Computed values

TiSn24Ge7O40 (#1) / r2SCANh / ΔEf: -1.51 eV/atom
amorphous tantalum yttrium oxide (Ta0.77Y0.23O2.27) / r2SCAN+rVV10 (remark: a learned potential made the glass) / mass per unit volume: 7.459 g cm⁻³ / modulus of elasticity: 95.359 GPa / mean cation coordination number: 5.978 / avg. bond length: 2.061 Å / formation energy E_f: -3.222 eV/atom
P2Se2O9 (#9) / DFT (r2SCAN) (remark: signs depend on the cell's orientation) / r51^el: 0.21 pm/V / r11^el: -0.59 pm/V / r33^el: 1.37 pm/V / r31^el: -0.42 pm/V / r13^el: 0.19 pm/V / r62^el: -0.65 pm/V
C (0001) [P63/mmc] deposited on LaP (100) [Fm-3m] / r2SCAN+rVV10 (remark: this method failed a lab check: work of separation) / ideal work of separation (W_sep): 0.38 J/m^2
C17H15NO (#2) / r2SCAN+rVV10 / ΔEf: -0.08 eV/atom
Ce3In (#221), dilute-limit Cu incorporation / DFT (r2SCAN) (remark: it replaces Ce) / ΔH_soln (at solute saturation): 0.94 eV / ΔV: -23.3 Å³ per solute atom
Ag2SiS3 (#9) / DFT (r2SCAN) / average QTAIM atomic volume of Ag: 21.3 Å³ / average QTAIM atomic volume of Si: 6.2 Å³ / average QTAIM atomic volume of S: 26.1 Å³
barium tin oxide (#12), same cell size and shape as PbSnO3 / r2SCAN+rVV10 / min. optical phonon freq. at Γ (imag. as negative): 58.10 cm^-1
KZnMnBr5 (#15) / hybrid DFT (HSE06) / magnitude of the largest Mn magnetic moment within atomic spheres: 4.50 Bohr magnetons
GaPO3Se (#1) / DFT (r2SCAN) / shear modulus: 21.0 GPa / modulus of elasticity: 50.7 GPa / Poisson's ratio (μ): 0.20 / crystal density: 3.55 g cm⁻³ / B: 26.9 GPa / A^U: 1.5
V2RuPd6 (C2/m) / DFT (r2SCAN) / ρλ product along the least favorable axis: 13.3 ×10⁻¹⁶ Ω m² / current spin polarisation P: -1 %
MnAl2Se3S (P1) / DFT (r2SCAN) / theoretical band-gap energy: 2.66 eV
RbI (110) [Fm-3m] on RbLaS2 (10-14) [R-3m] / r2SCAN+rVV10 with HSE06 band edges / valence band offset (film relative to the substrate): -0.67 eV / conduction band offset (film relative to the substrate): 0.51 eV
Y2MgO4 (#12) / DFT (r2SCAN) / ΔEf: -3.53 eV/atom
Rb4KReO6 (C2/m) / DFT (r2SCAN) / unsigned quadrupole coupling constant (QCC) of Re: 214 MHz / maximum rhenium nuclear quadrupole resonance (NQR) frequency: 61.6 MHz
ErCuGe (10-12) (#186), Ge-terminated, with Cu and 2 Er beneath / DFT (r2SCAN) / WF: 4.14 eV
C8H10N2OS (#2) / r2SCAN+rVV10 / energy above the hull (EAH): 181 meV/atom / E_coh: 4.72 eV/atom / crystal density: 1.44 g cm⁻³
ordered Sc0.25Al0.75N (#156) / hybrid DFT (HSE06) / theoretical Eg^dir: 4.64 eV / crystal density: 3.48 g cm⁻³ / ΔE vs. competing phases: 130 meV/atom
KMg4Sb3 (#166) / WC (remark: doubtful) / average electron effective mass: 0.15 m₀
ordered Mg0.5Zn0.5Pt (#65) / DFT (r2SCAN) / unscreened Drude plasma energy: 7.24 eV / smallest principal value of unscreened ħω_p: 6.56 eV / first (lowest) plasmon energy: 16.53 eV / plasmonic quality factor −ε1/ε2 at 633 nm: 0.47 / solar absorptance of an opaque sample: 34 % / visible light transmittance of a 10 nm film: 29 %
Y2Ti4O11 (#15), temperature: 600 K / DFT (r2SCAN) / phonon thermal conductivity: 1.8 W/(m·K) / κ_lat without phonon-isotope scattering: 1.8 W/(m·K) / lattice thermal conductivity including grain-boundary scattering (100 nm grains): 1.7 W/(m·K) / phononic thermal diffusivity: 0.55 mm²/s / volumetric specific heat at constant volume: 3.27 MJ/(m³ K) / heat-capacity-weighted anharmonic linewidth (% of frequency): 7.1
WMnAl (#107) / DFT (r2SCAN) / theoretical band-gap energy: 0.00 eV
SrTl2MoWO8 (R3m) / PET-OMAD-S (machine-learned potential) / cell volume per atom: 17.2 Å^3/atom
Sn2C13Si (#156) / PET-OMat-S (machine-learned potential) / elastic stiffness constant C44: 30.86 GPa / Poisson's ratio (Voigt–Reuss–Hill average): 0.236